Q: What does GGA-PBEsol give for Ba$_2$CrWNi$_2$As$_4$ in C222 (superlattice with 2/2 periodicity)?
A: The average volume per atom is 20.4 Å³ per atom.